DFT results

Q: What does DFT-r2SCAN give for Mn7B3 [P6_3mc, #186]?
A: The total spin moment is 7.28 μB/formula unit.

Q: What does DFT-r2SCAN give for Fe2Co3Zn [Cmmm]?
A: The net moment per formula unit is 10.75 μB.